Simulation summary

Within PET-OMAD-S+D3(BJ) (machine-learned potential), Ga4NP2As (I-42m) (+1.8% shear strain between [110] and [001]) is found to have a minimum optical phonon frequency ω_min at the Γ point (imaginary modes negative) of 86.90 cm-1.

Within hybrid DFT (HSE06), CsKPdO2 (#12) (same cell size and shape as KRbPdO2) is found to have a minimum optical phonon frequency ω_min at the Γ point (imaginary modes negative) of 56.86 cm-1.

InGa2AlAs4 (#160) was studied in DFT (r2SCAN), where its minimum optical phonon frequency ω_min at the Γ point (imaginary modes negative) equals 44.09 cm-1, its mean phonon thermal conductivity κph at a temperature of 300 K equals 20.26 W/(m K), its lattice contribution to the thermal conductivity normal to the c axis at room temperature equals 23.70 W/(m K) and its mean phonon thermal conductivity κph at room temperature, excluding phonon-isotope scattering equals 20.48 W/(m K).

Within HSE06+D3, Li2TeIBr5 (#8) (uniaxial strain ∥ [100]: -2%) is found to have a minimum optical phonon frequency ω_min at the Γ point (imaginary modes negative) of 54.18 cm-1.

Within DFT-PBEsol, V4GaGe (#123) (-1% (001) biaxial strain) is found to have a minimum optical phonon frequency ω_min at the Γ point (imaginary modes negative) of 138.4 cm-1.

MgPtAgIn (#216) was studied in DFT (r2SCAN), where its minimum optical phonon frequency ω_min at the Γ point (imaginary modes negative) equals 82.25 cm-1, its electron-phonon coupling strength λ equals 0.395 and its electron mean free path at room temperature equals 14.74 nm.

Au4Ag2Sn3 (#12) was studied in DFT-PBEsol, where its minimum optical phonon frequency ω_min at the Γ point (imaginary modes negative) equals 22.97 cm-1.

Within hybrid DFT (HSE06), ordered Sn0.25Ge0.625Si0.125 (#156) is found to have a minimum optical phonon frequency ω_min at the Γ point (imaginary modes negative) of 44.81 cm-1.

Al2In2N2PAs (#25) (+2% (100) biaxial strain) was studied in HISS, where its minimum optical phonon frequency ω_min at the Γ point (imaginary modes negative) equals 91.84 cm-1.

Hf3AlN2 (#71) was studied in PET-OMAD-S (machine-learned potential), where its minimum optical phonon frequency ω_min at the Γ point (imaginary modes negative) equals -54.69 cm-1.

Y2Cu3Si (#166) was studied in DFT-PBEsol, where its minimum optical phonon frequency ω_min at the Γ point (imaginary modes negative) equals 122.0 cm-1, its ab-plane electron-phonon resistivity at room temperature equals 50.37 micro-ohm cm, its c-axis ρe-ph at room temperature equals 36.85 micro-ohm cm, its electron-phonon coupling strength λ equals 0.544 and its electron mean free path at room temperature equals 3.555 nm.

Cu2Al2SeSTe2 (#5) was studied in DFT (r2SCAN), where its minimum optical phonon frequency ω_min at the Γ point (imaginary modes negative) equals 60.88 cm-1.

Within DFT-PBEsol, CoPt3 (#221) is found to have a minimum optical phonon frequency ω_min at the Γ point (imaginary modes negative) of 120.3 cm-1.

Sc6WO12 (#148) was studied in SevenNet-0 (machine-learned potential), where its minimum optical phonon frequency ω_min at the Γ point (imaginary modes negative) equals 134.0 cm-1.

Within DFT (r2SCAN), Ti2Pt2GeSn (#160) is found to have a minimum optical phonon frequency ω_min at the Γ point (imaginary modes negative) of 82.93 cm-1, a mean clamped-ion dielectric constant of 18.09 and a direction-averaged n(0) of 4.254.

Within DFT-PBEsol, Cu2ZnSnSe4 (I-42m) (+2% biaxial strain in the (110) plane) is found to have a minimum optical phonon frequency ω_min at the Γ point (imaginary modes negative) of 59.06 cm-1.

Cu2CdSiS4 (#31) (uniaxial strain ∥ [010]: -1.5%) was studied in DFT (r2SCAN), where its minimum optical phonon frequency ω_min at the Γ point (imaginary modes negative) equals 50.52 cm-1, its mean clamped-ion dielectric constant equals 6.754 and its direction-averaged n(0) equals 2.599.

Within DFT-PBEsol, chalcopyrite copper gallium diselenide (biaxially strained by +2.25% in the (110) plane, cell otherwise fixed) is found to have a minimum optical phonon frequency ω_min at the Γ point (imaginary modes negative) of 66.82 cm-1.

Within hybrid DFT (HSE06), VW2 (I4/mmm) (+1.5% shear strain between [001] and [110]) is found to have a minimum optical phonon frequency ω_min at the Γ point (imaginary modes negative) of 162.2 cm-1.

HfSeH2 (#160) (-0.75% (0001) biaxial strain) was studied in MACE-MPA-0 (machine-learned potential), where its minimum optical phonon frequency ω_min at the Γ point (imaginary modes negative) equals 149.6 cm-1.

Within PET-MAD-S 1.6 (machine-learned potential), KAgPCl6 (#5) is found to have a minimum optical phonon frequency ω_min at the Γ point (imaginary modes negative) of 22.22 cm-1.

Within SevenNet-l3i5 (machine-learned potential), Nb2Ti2CN3 (Pm) is found to have a minimum optical phonon frequency ω_min at the Γ point (imaginary modes negative) of 146.9 cm-1.

Al2GeS (#122) (-0.5% (110) biaxial strain) was studied in hybrid DFT (HSE06), where its minimum optical phonon frequency ω_min at the Γ point (imaginary modes negative) equals 99.94 cm-1.

iron monoboride (#63) ([100]–[001] shear strain: +4.5%) was studied in CHGNet 0.3.0 (machine-learned potential), where its minimum optical phonon frequency ω_min at the Γ point (imaginary modes negative) equals 146.1 cm-1.

Within DFT-PBEsol, BaYTe2 (#166) is found to have a minimum optical phonon frequency ω_min at the Γ point (imaginary modes negative) of 91.49 cm-1, an ab-plane electron-phonon resistivity at room temperature of 25.79 micro-ohm cm, a c-axis ρe-ph at room temperature of 30.48 micro-ohm cm, an electron-phonon coupling strength λ of 0.291 and an electron mean free path at room temperature of 8.281 nm.

D03 Fe3Ga was studied in DFT-PBEsol, where its minimum optical phonon frequency ω_min at the Γ point (imaginary modes negative) equals 214.1 cm-1.

beryllium oxide (#136) (-1.2% (100) biaxial strain) was studied in DFT (r2SCAN), where its minimum optical phonon frequency ω_min at the Γ point (imaginary modes negative) equals 186.1 cm-1, its mean phonon thermal conductivity κph at a temperature of 300 K equals 212.1 W/(m K), its lattice contribution to the thermal conductivity normal to the c axis at room temperature equals 165.0 W/(m K), its κL,c(300 K) equals 306.3 W/(m K) and its mean phonon thermal conductivity κph at room temperature, excluding phonon-isotope scattering equals 214.1 W/(m K). Experiment gives unstrained BeO (P63mc) a thermal conductivity of 270 W/(m K) (ceramic, 323 K, 99.5% BeO). Experiment gives unstrained BeO (bromellite, P63mc) a thermal conductivity of 370 W/(m K) (in the basal plane). Experiment gives unstrained BeO (wurtzite, P63mc) a thermal conductivity of 250 W/(m K) (ceramic).

Within DFT-PBEsol, Sc3TiPd12 (#164) is found to have a minimum optical phonon frequency ω_min at the Γ point (imaginary modes negative) of 53.20 cm-1.

TiCu2Sb (#123) was studied in HISS, where its minimum optical phonon frequency ω_min at the Γ point (imaginary modes negative) equals 103.6 cm-1.

Within MACE-MPA-0 (machine-learned potential), TiFe4Pd (F-43m) (on the lattice of ZrFe4Pd) is found to have a minimum optical phonon frequency ω_min at the Γ point (imaginary modes negative) of 125.6 cm-1.

Cs2Li2PtO4 (#12) was studied in DFT (r2SCAN), where its minimum optical phonon frequency ω_min at the Γ point (imaginary modes negative) equals 51.17 cm-1.

TiRh3 (#221) was studied in DFT (r2SCAN), where its minimum optical phonon frequency ω_min at the Γ point (imaginary modes negative) equals 168.7 cm-1.